[DFT-r2SCAN] Np2PdBaS4 (Cmcm, No. 63): nearest-neighbour bond length d(Pd–S) = 2.47 Å, nearest-neighbour bond length d(Np–S) = 2.77 Å, nearest-neighbour bond length d(Ba–S) = 3.06 Å
[r2SCAN+rVV10] C7H14ClN10O6Pr (P-1, No. 2): nearest-neighbour bond length d(O–H) = 0.98 Å, nearest-neighbour bond length d(N–H) = 1.02 Å, nearest-neighbour bond length d(C–H) = 1.08 Å, nearest-neighbour bond length d(C–O) = 1.25 Å, NN N–N separation = 1.28 Å, nearest-neighbour bond length d(C–N) = 1.33 Å